Formula & Symmetry & Method & Remark & Result \\
\hline
A15 Mo3Pt & Pm-3n & PBEsol & - & cell volume V (Z = 2) 121.9 Å³; volume per atom 15.24 Å³ \\
WSiC2 & P3m1 & PBE & - & unit cell volume 46.79 Å³; number of atoms in the cell 4 \\
SnS2 (tin disulfide) & No. 60 & MS-B86bl & - & cell volume V (Z = 4) 275.2 Å³ \\
rhombohedral BaTiO3 & R3m & WC & - & unit cell volume (hexagonal axes) 192.3 Å³; number of atoms in the cell 15 \\
YbBrCl & No. 62 & r2SCAN+rVV10 & - & volume of the unit cell 284.3 Å³; number of formula units Z 4 \\
BaPbCaWO6 & I-4 & PBE & - & conventional cell volume 297.2 Å³; number of atoms in the cell 20 \\
HfZr2Ti3N6 & No. 8 & MACE-MPA-0 (machine-learned potential) & - & unit cell volume 260.7 Å³; number of atoms in the cell 24 \\
AsP3 & R3m & HSEsol & - & volume of the unit cell (hexagonal axes) 322.9 Å³; number of atoms in the cell 12 \\
2H graphite (carbon) & - & rev-vdW-DF2 & - & unit cell volume 34.95 Å³; number of atoms in the cell 4; volume per atom 8.738 Å³ \\
CBi2 & P2/m & r2SCAN+rVV10 & - & unit-cell volume 635.0 Å³; number of atoms in the cell 24 \\
B2O3 (boron oxide) & No. 44 & r2SCAN & - & unit-cell volume (10 atoms) 73.60 Å³ \\
TiSi5C6 & No. 156 & r2SCAN+rVV10 & - & unit cell volume 128.9 Å³; number of atoms in the cell 12; volume per atom 10.74 Å³ \\
RbClO4 & Pnma & r2SCAN+rVV10 & - & unit cell volume 383.5 Å³; number of formula units Z 4; volume per atom 15.98 Å³ \\
Zr2InGa & No. 123 & PET-MAD-S 1.6 (machine-learned potential) & - & cell volume V 81.19 Å³; number of formula units Z 1 \\
LiAl3 & No. 139 & PBEsol & - & cell volume 129.5 Å³; number of formula units Z 2; volume per atom 16.18 Å³ \\
Sc2WC2Br & No. 187 & r2SCAN & - & unit cell volume 83.94 Å³; number of formula units Z 1 \\
Mg6Ni2Ag & No. 164 & PBEsol & - & unit cell volume (Z = 1) 152.9 Å³ \\
Hg2Al7InSb8Te2 & Pm & PET-OMAD-S (machine-learned potential) & - & cell volume V (20 atoms) 611.5 Å³ \\
EuCu2GeSe4 & No. 152 & PBE+U & - & unit cell volume 593.8 Å³; number of formula units Z 3; volume per atom 24.74 Å³ \\
CaAu2GeS4 & No. 23 & PBEsol & doubtful: it relaxed to a cell whose proportions differ from the given one's by over 8% & unit-cell volume (16 atoms) 363.6 Å³ \\
Th2GeBr2 & No. 166 & rev-vdW-DF2 & - & unit cell volume (hexagonal axes) 463.5 Å³; number of atoms in the cell 15 \\
BaPb2O3 & No. 8 & r2SCAN+rVV10 & - & unit-cell volume 231.7 Å³; number of atoms in the cell 12 \\
Be3O(BO3)Br & No. 5 & r2SCAN+rVV10 & - & cell volume V (Z = 2) 251.1 Å³; volume per atom 13.95 Å³ \\
Sn3Sb2 & Pn-3m & PBE & - & unit cell volume (10 atoms) 376.3 Å³; volume per atom 37.63 Å³ \\